Computed values

YSc2Al2N5 (R3m) by DFT (PBE) → unit cell volume (hexagonal axes, Z = 3) 327.8 Å³, volume per atom 10.93 Å³
ReB3 (R-3m) by DFT (r2SCAN) → unit cell volume (hexagonal axes) 217.5 Å³, number of formula units Z 6